NbSiB (Pmmm) by r²SCAN → conventional cell volume 141.1 Å³, number of formula units Z 4